First-principles data

We ran r2SCAN meta-GGA on HfSn/diamond(001) and found that its areal energy density of the interface is 3.76 J/m^2.
When RuZn3/Si(110) is calculated with r2SCAN meta-GGA, the areal energy density of the interface is 0.48 J/m^2.
When Sc/GaP(001) is calculated with r2SCAN meta-GGA, the areal energy density of the interface is -2.97 J/m^2.
When Y3Si5/Si(001), with Se segregated at the interface is calculated with r2SCAN meta-GGA, the areal energy density of the interface is 0.68 J/m^2.
We ran r2SCAN meta-GGA on LaCu2/ZnO(000-1) and found that its areal energy density of the interface is -3.67 J/m^2.
When ErSi/Si(001), with N segregated at the interface is calculated with r2SCAN meta-GGA, the areal energy density of the interface is 0.66 J/m^2.
We ran r2SCAN meta-GGA on Pt5Ga3/4H-SiC(0001) and found that its areal energy density of the interface is 0.86 J/m^2.
We ran r2SCAN meta-GGA on Mo3Si/BAs(110) and found that its areal energy density of the interface is 2.03 J/m^2.
When Pd2Si/InAs(001) is calculated with r2SCAN meta-GGA, the areal energy density of the interface is 0.78 J/m^2.
We ran r2SCAN meta-GGA on PdH/Ge(111) and found that its areal energy density of the interface is -0.36 J/m^2.
We ran r2SCAN meta-GGA on Ag on Si(001) and found that its areal energy density of the interface is 0.939 J/m^2.
When YIr/BeTe(001) is calculated with r2SCAN meta-GGA, the areal energy density of the interface is -0.21 J/m^2.
When PdCu/AlGaSb2(001) is calculated with r2SCAN meta-GGA, the areal energy density of the interface is -0.62 J/m^2.
When Ru2Si/Si(110), with In segregated at the interface is calculated with r2SCAN meta-GGA, the areal energy density of the interface is -0.14 J/m^2.
When Pd3Sn on AlGaSb2(001) is calculated with r2SCAN meta-GGA, the areal energy density of the interface is 0.08 J/m^2.
When Ti2N on diamond(111) is calculated with r2SCAN meta-GGA, the areal energy density of the interface is 3.25 J/m^2.
When Mo3P on 3C-SiC(110) is calculated with r2SCAN meta-GGA, the areal energy density of the interface is 2.49 J/m^2.
We ran r2SCAN meta-GGA on Au/Cd2SeTe(001) and found that its areal energy density of the interface is 0.606 J/m^2.
We ran r2SCAN meta-GGA on Sn on Si(110) and found that its areal energy density of the interface is 0.574 J/m^2.
When OsB2/α-Ga2O3(0001) is calculated with r2SCAN meta-GGA, the areal energy density of the interface is 0.90 J/m^2.
We ran r2SCAN meta-GGA on Au2Bi/AlN(0001) and found that its areal energy density of the interface is 1.35 J/m^2.
When ZrGe on Ge(110) is calculated with r2SCAN meta-GGA, the areal energy density of the interface is 1.16 J/m^2.
We ran r2SCAN meta-GGA on LaSn3/InAlP2(001) and found that its areal energy density of the interface is -0.02 J/m^2.
We ran r2SCAN meta-GGA on TaPt3/InAlAs2(110) and found that its areal energy density of the interface is 0.87 J/m^2.